Computed values

Calculations on SbB3O6 in C2 with r2SCAN yield an electronic permittivity by r2SCAN of 3.25.
With r2SCAN, we obtain for CdP2 in Pna21 an electronic permittivity by r2SCAN of 8.77. In the lab, CdP2 (tetragonal) shows an electronic permittivity of 8.1 (single crystal, in the basal plane, 300 K, infrared reflectivity oscillator fit).
Calculations on cubic BAs in F-43m with r2SCAN yield an electronic permittivity by r2SCAN of 9.30.
With r2SCAN, we obtain for layered antiperovskite Li7O2Br3 in I4/mmm an electronic permittivity by r2SCAN of 3.27.
With r2SCAN, we obtain for rubidium yttrium oxide (RbYO2) in P63/mmc an electronic permittivity by r2SCAN of 3.47.
With r2SCAN, we obtain for potassium magnesium hydride (K2MgH4) in I4/mmm an electronic permittivity by r2SCAN of 2.97.
With r2SCAN, we obtain for Li5Sc2TaO8 in C2 an electronic permittivity by r2SCAN of 3.88.
With r2SCAN, we obtain for HgTlSbTe3 in Cmc21 an electronic permittivity by r2SCAN of 19.25.
With r2SCAN, we obtain for Rb6Na2Sb2S9 in P-3m1 an electronic permittivity by r2SCAN of 2.89.
With r2SCAN, we obtain for elpasolite Cs2NaLaCl6 in Fm-3m an electronic permittivity by r2SCAN of 2.66.
Calculations on cesium lithium yttrium fluoride (Cs2LiYF6) in Fm-3m with r2SCAN yield an electronic permittivity by r2SCAN of 2.33.
With r2SCAN, we obtain for SnF3 in R-3 an electronic permittivity by r2SCAN of 2.62.
Calculations on rubidium cerium chloride (Rb2CeCl6) in P-3m1 with r2SCAN yield an electronic permittivity by r2SCAN of 3.12.
Calculations on sodium metaaluminate in P3121 with r2SCAN yield an electronic permittivity by r2SCAN of 2.50.
With r2SCAN, we obtain for reedmergnerite (NaSi3BO8) an electronic permittivity by r2SCAN of 2.46.
With r2SCAN, we obtain for ZnMg2TeO6 in P-1 an electronic permittivity by r2SCAN of 3.37.